| Compound | Space group | Functional | Result | experiment |
|---|---|---|---|---|
| TcNaF5 | No. 15 | r2SCAN meta-GGA | E_hull 14 meV atom⁻¹; atomization energy per atom 4.31 eV atom⁻¹; ρ 3.41 g/cm³ | - |
| NpCsGe2Br8 | No. 148 | r2SCAN+rVV10 | E_hull 75 meV atom⁻¹; atomization energy per atom 3.37 eV atom⁻¹; ρ 4.53 g/cm³; heat of formation with spin-orbit effects included -1.211 eV atom⁻¹ | - |
| LaAuTe2 | Pbcm | r2SCAN+rVV10 | E_hull 25 meV atom⁻¹; atomization energy per atom 4.47 eV atom⁻¹; ρ 8.41 g/cm³; heat of formation with spin-orbit effects included -1.194 eV atom⁻¹ | - |
| W3Sr5O14 | No. 9 | r2SCAN meta-GGA | E_hull 68 meV atom⁻¹; atomization energy per atom 6.18 eV atom⁻¹; ρ 6.39 g/cm³; heat of formation with spin-orbit effects included -2.873 eV atom⁻¹ | - |
| Am3Si6N11 | No. 100 | r2SCAN meta-GGA | E_hull 0.0 meV atom⁻¹; atomization energy per atom 5.72 eV atom⁻¹; ρ 7.13 g/cm³; heat of formation with spin-orbit effects included -1.361 eV atom⁻¹ | - |
| PaK2RbF8 | No. 119 | r2SCAN meta-GGA | E_hull 6 meV atom⁻¹; atomization energy per atom 4.97 eV atom⁻¹; ρ 4.21 g/cm³; heat of formation with spin-orbit effects included -3.662 eV atom⁻¹ | - |
| NaCaBiCl6 | P-31c | r2SCAN+rVV10 | E_hull 8 meV atom⁻¹; atomization energy per atom 3.48 eV atom⁻¹; ρ 3.22 g/cm³; heat of formation with spin-orbit effects included -1.903 eV atom⁻¹ | - |
| NpScLiS4 | No. 74 | r2SCAN meta-GGA | E_hull 29 meV atom⁻¹; atomization energy per atom 5.05 eV atom⁻¹; ρ 4.25 g/cm³; heat of formation with spin-orbit effects included -1.933 eV atom⁻¹ | - |
| MnCd2Tl3Cl9 | No. 164 | r2SCAN+U+rVV10 | E_hull 43 meV atom⁻¹; ρ 5.08 g/cm³; heat of formation with spin-orbit effects included -1.285 eV atom⁻¹ | - |
| HfMnSr2O6 | No. 12 | r2SCAN+U | E_hull 0.0 meV atom⁻¹; ρ 6.83 g/cm³; heat of formation with spin-orbit effects included -3.147 eV atom⁻¹ | - |
| Rb2NiBr2Cl2 | Cmmm | r2SCAN+U+rVV10 | E_hull 147 meV atom⁻¹; ρ 3.23 g/cm³ | - |
| MnLi2Br6 | No. 162 | r2SCAN+U+rVV10 | E_hull 66 meV atom⁻¹; ρ 4.04 g/cm³ | - |
| BaFe2P2O8 | No. 152 | r2SCAN+U | E_hull 30 meV atom⁻¹; ρ 3.67 g/cm³ | - |
| high-pressure spodumene (AlLiSi2O6) | - | r2SCAN meta-GGA | E_hull 7 meV atom⁻¹; atomization energy per atom 6.18 eV atom⁻¹; ρ 3.20 g/cm³ | AlLiSi2O6 (spodumene, C2/c): density 3.18 g/cm³ (natural gem) |
| NpInLiBr6 | No. 163 | r2SCAN+rVV10 | E_hull 107 meV atom⁻¹; atomization energy per atom 3.46 eV atom⁻¹; ρ 4.68 g/cm³; heat of formation with spin-orbit effects included -1.446 eV atom⁻¹ | - |
| NpKF5 | No. 15 | r2SCAN meta-GGA | E_hull 110 meV atom⁻¹; atomization energy per atom 5.08 eV atom⁻¹; ρ 3.95 g/cm³; heat of formation with spin-orbit effects included -3.703 eV atom⁻¹ | - |